DFT results

Task: estimate the DFT-r2SCAN result for the (10-11) surface of Zr3C2N (P-3m1) (ending in half a plane of Zr over C, Zr and N).
Answer: E_surf 2.50 J/m2

Q: What does DFT-r2SCAN give for HgBeS2 (Pna21)?
A: The root mean square displacement (RMSD) of S along the crystallographic a axis at 298 K is 0.095 Å, the √⟨u_b²⟩ of S at 298 K is 0.092 Å and the u_rms,∥c(S, 298 K) is 0.091 Å.

Q: What does DFT-HSE06 give for Zr2SiGeO8 (I-4m2)?
A: The computed minimum direct energy gap is 6.720 eV.

Q: What does r²SCAN+D3(BJ) give for F (R-3m) (under an applied pressure of 6 GPa)?
A: The lowest optical phonon frequency at Γ (imaginary shown as negative) is -43.68 cm-1.

Q: What does phonons at Γ and the response to a field (r²SCAN) give for Ruddlesden-Popper Ba2O4Pb?
A: The static dielectric constant used in AMSET is 26.6 and the effective polar optical phonon energy ħω_po is 44 meV.

Q: What does DFT-r2SCAN give for Ga3Hf2Zn3 (Pmmm)?
A: The per-atom electron population of the occupied Ga(4p) states is 2.5 and the occupied Ga 4p band center relative to the Fermi level is -3.75 eV.

Q: What does r²SCAN+rVV10 with HSE06 band edges give for a F-on-Se substitution in epsilon-GaSe (Wyckoff position 2g (0, 0, 0.35))?
A: The zero-phonon line energy E_ZPL for capture of an electron by the defect with charge 0 is 1.03 eV, the reorganization energy for electron capture by the q = 0 defect is 0.77 eV, the mean phonon energy ħω for electron capture at q = 0 is 12 meV, the lower limit of the Huang-Rhys parameter for electron capture at q = 0 is 62.9 and the classical CC-diagram barrier to nonradiative electron trapping by a defect of charge 0 is 0.02 eV.

Q: What does r²SCAN+rVV10 give for YZrSe3 (C2)?
A: The V/N is 25.6 Å^3/atom.

Q: What does DFT-r2SCAN give for Mn4NiPt3 (I4/mmm)?
A: The compression modulus is 175 GPa.

Task: estimate the DFT-r2SCAN result for TeZr2 (Pnma).
Answer: G-modulus 52.9 GPa, Young modulus 137 GPa, Poisson ratio 0.29, mass density 7.45 g cm⁻³, B 111 GPa and universal elastic anisotropy index 0.34

Task: estimate the r²SCAN shifted to the HSE06 gap result for AgBiO8W2 (I-4).
Answer: n(E ⊥ c) at 589 nm 2.31 and refractive index along the c axis at 589 nm 2.22

Task: estimate the DFT-HSE06 result for CoLaNP (P4/nmm).
Answer: maximum absolute site-projected moment within Co spheres 0.77 Bohr magnetons

Task: estimate the DFT-r2SCAN result for ilmenite-type AgO3Sb.
Answer: mean energy of the longitudinal polar phonons 47 meV

Q: What does DFT-r2SCAN give for Y7Rh2Pd2 (Imm2)?
A: The ρλ product along the least favorable axis is 50.2 ×10⁻¹⁶ Ω m² and the spin polarization of the current is -12 %.

Task: estimate the HSE06 with spin–orbit coupling result for p-type carriers in Ba3S4Sr (Cmmm).
Answer: max. power factor/τ (T = 300 K) 25 ×10¹⁰ W/(m K² s), max. power factor/τ (T = 600 K) 62 ×10¹⁰ W/(m K² s) and max. power factor/τ (T = 900 K) 85 ×10¹⁰ W/(m K² s)

Task: estimate the r²SCAN+rVV10 result for C2H3KS3 (P21/c).
Answer: mean net atomic charge of K from Bader analysis 0.83 e, mean net atomic charge of C from Bader analysis -0.44 e, mean net atomic charge of H from Bader analysis 0.08 e and mean net atomic charge of S from Bader analysis -0.06 e